{"formula": "Ni6InAs", "sg": "P4/mmm, tetragonal", "xc": "DFT-r2SCAN", "mean Bader basin volume V_Bader of Ni [Å³]": 11.2, "mean Bader basin volume V_Bader of In [Å³]": 14.0, "mean Bader basin volume V_Bader of As [Å³]": 13.8}
{"formula": "Sc6P2S", "sg": "P21/c", "xc": "DFT-r2SCAN", "mean Bader basin volume V_Bader of Sc [Å³]": 16.2, "mean Bader basin volume V_Bader of P [Å³]": 29.4, "mean Bader basin volume V_Bader of S [Å³]": 23.4}
{"formula": "C19H10O3", "sg": "P-1", "xc": "r2SCAN+rVV10", "mean Bader basin volume V_Bader of C [Å³]": 9.9, "mean Bader basin volume V_Bader of H [Å³]": 6.5, "mean Bader basin volume V_Bader of O [Å³]": 15.3}
{"formula": "La2PS", "sg": "Pmmn, orthorhombic", "xc": "r2SCAN+rVV10", "mean Bader basin volume V_Bader of La [Å³]": 22.5, "mean Bader basin volume V_Bader of P [Å³]": 31.6, "mean Bader basin volume V_Bader of S [Å³]": 29.3}
{"formula": "PrTa3O9", "sg": "P21/m, monoclinic", "xc": "DFT-r2SCAN", "mean Bader basin volume V_Bader of Pr [Å³]": 16.8, "mean Bader basin volume V_Bader of Ta [Å³]": 9.1, "mean Bader basin volume V_Bader of O [Å³]": 13.9}
{"formula": "TlBa2LaCu2O7", "sg": "Pmm2, orthorhombic", "xc": "r2SCAN+U", "mean Bader basin volume V_Bader of Tl [Å³]": 19.9, "mean Bader basin volume V_Bader of Ba [Å³]": 22.3, "mean Bader basin volume V_Bader of La [Å³]": 17.0, "mean Bader basin volume V_Bader of Cu [Å³]": 10.3, "mean Bader basin volume V_Bader of O [Å³]": 13.3}
{"formula": "Ti5GeSb3", "sg": "P63/mcm, hexagonal", "xc": "DFT-r2SCAN", "mean Bader basin volume V_Bader of Ti [Å³]": 11.7, "mean Bader basin volume V_Bader of Ge [Å³]": 19.9, "mean Bader basin volume V_Bader of Sb [Å³]": 27.6}
{"formula": "LaPd3Ga9", "sg": "C2/m", "xc": "DFT-r2SCAN", "mean Bader basin volume V_Bader of La [Å³]": 21.5, "mean Bader basin volume V_Bader of Pd [Å³]": 18.2, "mean Bader basin volume V_Bader of Ga [Å³]": 16.2}
{"formula": "YMnInTe3", "sg": "Cmcm, orthorhombic", "xc": "r2SCAN+rVV10", "mean Bader basin volume V_Bader of Y [Å³]": 16.3, "mean Bader basin volume V_Bader of Mn [Å³]": 15.5, "mean Bader basin volume V_Bader of In [Å³]": 29.7, "mean Bader basin volume V_Bader of Te [Å³]": 42.3}
{"formula": "Ti3Nb2Co2", "sg": "C2/m", "xc": "DFT-r2SCAN", "mean Bader basin volume V_Bader of Ti [Å³]": 11.6, "mean Bader basin volume V_Bader of Nb [Å³]": 18.8, "mean Bader basin volume V_Bader of Co [Å³]": 17.6}
{"formula": "Mg3GaAl", "sg": "Immm, orthorhombic", "xc": "DFT-r2SCAN", "mean Bader basin volume V_Bader of Mg [Å³]": 9.8, "mean Bader basin volume V_Bader of Ga [Å³]": 39.9, "mean Bader basin volume V_Bader of Al [Å³]": 31.8}
{"formula": "InSnF3", "sg": "P21/m, monoclinic", "xc": "r2SCAN+rVV10", "mean Bader basin volume V_Bader of In [Å³]": 25.6, "mean Bader basin volume V_Bader of Sn [Å³]": 22.1, "mean Bader basin volume V_Bader of F [Å³]": 14.6}
{"formula": "C14H11CrNO2", "sg": "P-1, triclinic", "xc": "r2SCAN+rVV10", "mean Bader basin volume V_Bader of N [Å³]": 12.8, "mean Bader basin volume V_Bader of H [Å³]": 6.2, "mean Bader basin volume V_Bader of Cr [Å³]": 9.1, "mean Bader basin volume V_Bader of C [Å³]": 10.3, "mean Bader basin volume V_Bader of O [Å³]": 19.5}
{"formula": "Ho5Pt4", "sg": "Pnma, orthorhombic", "xc": "DFT-r2SCAN", "mean Bader basin volume V_Bader of Ho [Å³]": 16.3, "mean Bader basin volume V_Bader of Pt [Å³]": 30.0}
{"formula": "V8C2N", "sg": "C2/m, monoclinic", "xc": "DFT-r2SCAN", "mean Bader basin volume V_Bader of V [Å³]": 11.6, "mean Bader basin volume V_Bader of C [Å³]": 11.1, "mean Bader basin volume V_Bader of N [Å³]": 9.4}
{"formula": "Tl2CeGeSe4", "sg": "P2/m", "xc": "r2SCAN+rVV10", "mean Bader basin volume V_Bader of Tl [Å³]": 30.5, "mean Bader basin volume V_Bader of Ce [Å³]": 19.7, "mean Bader basin volume V_Bader of Ge [Å³]": 18.6, "mean Bader basin volume V_Bader of Se [Å³]": 31.4}
{"formula": "Cu5AlSi", "sg": "Cmcm, orthorhombic", "xc": "DFT-r2SCAN", "mean Bader basin volume V_Bader of Cu [Å³]": 13.2, "mean Bader basin volume V_Bader of Al [Å³]": 7.7, "mean Bader basin volume V_Bader of Si [Å³]": 13.4}
{"formula": "CrPdAu6", "sg": "P4/mmm, tetragonal", "xc": "DFT-r2SCAN", "mean Bader basin volume V_Bader of Cr [Å³]": 11.3, "mean Bader basin volume V_Bader of Pd [Å³]": 15.5, "mean Bader basin volume V_Bader of Au [Å³]": 18.2}
{"formula": "Cs2TlCd2Br7", "sg": "I4/mmm, tetragonal", "xc": "r2SCAN+rVV10", "mean Bader basin volume V_Bader of Cs [Å³]": 39.5, "mean Bader basin volume V_Bader of Tl [Å³]": 34.3, "mean Bader basin volume V_Bader of Cd [Å³]": 16.4, "mean Bader basin volume V_Bader of Br [Å³]": 37.5}
{"formula": "CaPd3S4", "sg": "Pm-3n, cubic", "xc": "DFT-r2SCAN", "mean Bader basin volume V_Bader of Ca [Å³]": 12.5, "mean Bader basin volume V_Bader of Pd [Å³]": 18.0, "mean Bader basin volume V_Bader of S [Å³]": 20.3}
{"formula": "Rh2AuAl", "sg": "P4/mmm, tetragonal", "xc": "DFT-r2SCAN", "mean Bader basin volume V_Bader of Rh [Å³]": 17.9, "mean Bader basin volume V_Bader of Au [Å³]": 17.5, "mean Bader basin volume V_Bader of Al [Å³]": 4.7}
{"formula": "PdAu2Zn6", "sg": "C2/m, monoclinic", "xc": "DFT-r2SCAN", "mean Bader basin volume V_Bader of Pd [Å³]": 17.9, "mean Bader basin volume V_Bader of Au [Å³]": 19.8, "mean Bader basin volume V_Bader of Zn [Å³]": 12.5}
{"formula": "Ba2Sr2Zn3", "sg": "R-3m, rhombohedral", "xc": "DFT-r2SCAN", "mean Bader basin volume V_Bader of Ba [Å³]": 37.7, "mean Bader basin volume V_Bader of Sr [Å³]": 24.3, "mean Bader basin volume V_Bader of Zn [Å³]": 42.9}
{"formula": "Na2Li2MoO4", "sg": "P-1, triclinic", "xc": "r2SCAN+U", "mean Bader basin volume V_Bader of Na [Å³]": 8.8, "mean Bader basin volume V_Bader of Li [Å³]": 2.9, "mean Bader basin volume V_Bader of Mo [Å³]": 11.0, "mean Bader basin volume V_Bader of O [Å³]": 17.0}